Calculated properties

Na2CO3 (C2/m); revPBE+D3; unit-cell volume (24 atoms): 290.2 Å³
TiPtS2Se2 (P-3m1); rVV10; unit-cell volume: 127.2 Å³; number of atoms in the cell: 6
tetragonal Ag4 Mo1 O5 (I-4); r²SCAN+U; unit-cell volume: 333.8 Å³; number of atoms in the cell: 20
rhombohedral Cl6 Rb3 Y1 (R-3); r²SCAN0; unit-cell volume (hexagonal axes, 30 atoms): 1059 Å³
tetragonal As2 Cu2 Sr1 (I4/mmm); r²SCAN+rVV10; unit-cell volume: 187.1 Å³; number of formula units Z: 2
epsilon-ditungsten carbide; r²SCAN+SOC; unit-cell volume: 112.1 Å³; number of atoms in the cell: 9
monoclinic Ce3 K4 O9 (Cm); r2SCAN; unit-cell volume: 542.4 Å³; number of atoms in the cell: 32
trigonal Mo1 N2 Ta1 (P-3m1); PBE; unit-cell volume: 41.89 Å³; number of formula units Z: 1
orthorhombic Cr1 Mg2 Mo1 O8 (Amm2); PBEsol; unit-cell volume: 302.3 Å³; number of formula units Z: 2
L12 Pt₃Zn (Pm-3m); PET-OMat-S (machine-learned potential); unit-cell volume (4 atoms): 60.58 Å³
orthorhombic Ba2 O5 U1 (Pnma); r2SCAN; unit-cell volume (Z = 4): 561.9 Å³
tetragonal Co3 Cu1 (P4/mmm); MS2; unit-cell volume: 43.81 Å³; number of atoms in the cell: 4
rhombohedral Nb3 Sn2 Ta3 (R-3); PBE; unit-cell volume (hexagonal axes): 902.9 Å³; number of atoms in the cell: 48
orthorhombic Ag2 Ca1 Mg1 Zn1 (F222); HSE06; unit-cell volume (20 atoms): 445.7 Å³
cobalt triphosphide skutterudite; PBE0; unit-cell volume (32 atoms): 448.6 Å³
trigonal Cr1 Mo2 N4 W1 (P3m1); PBEsol; unit-cell volume (Z = 1): 75.21 Å³